Computed values

* Co₇Zr₄Ge₆ (space group Im3̄m, no. 229): PBEsol volume of the unit cell (34 atoms) 470.2 Å³
* Co₄NiNb (space group F4̄3m, no. 216): HSE06 volume of the conventional unit cell (Z = 4) 296.1 Å³
* BeSiP₂ (space group I4̄2d, no. 122): r2SCAN unit cell volume 267.0 Å³, number of atoms in the cell 16
* ordered Sn₀.₂₅Ge₀.₇₅Te (space group R3m, no. 160): r2SCAN+rVV10 volume of the unit cell (hexagonal axes) 691.4 Å³, number of atoms in the cell 24
* Li2GeO3 (space group Cmc21): PBE volume of the unit cell 264.0 Å³, number of formula units Z 4, volume per atom 11.00 Å³
* Si3Ge (space group Fm-3m): PBEsol conventional cell volume (16 atoms) 246.9 Å³
* Lu2UO6 (space group C2/c): r2SCAN unit cell volume (Z = 8) 879.8 Å³
* BaMnAlIn2 (space group P4/mmm): r2SCAN unit cell volume (5 atoms) 124.1 Å³